Simulation summary

YAl₂Ge₂ (#164) was studied in DFT (r2SCAN), where its ħω_ph at 50% of cumulative ρ(77 K) equals 13 meV. Within DFT-PBEsol, BaCu₈As₄ (#87) is found to have a ħω_ph at 50% of cumulative ρ(77 K) of 11 meV.